formula, symmetry, method, atomic volume [Å³ per atom]
Sc4Te4Se, P-1, r2SCAN meta-GGA, 26.6